At the spin-polarised G0W0 from r2SCAN (with r2SCAN+U's spin-orbit coupling added) level, ZnMnCr4S8 (F-43m, No. 216) (start: r²SCAN) shows a QP gap Eg (G0W0/r2SCAN, with spin-orbit interaction) of 1.80 eV, an exchange splitting of the conduction band edge from G0W0 on top of r2SCAN including spin-orbit coupling of 0.36 eV and a r2SCAN+G0W0+SOC separation between the conduction band edge and the lowest unoccupied d state of 0.00 eV.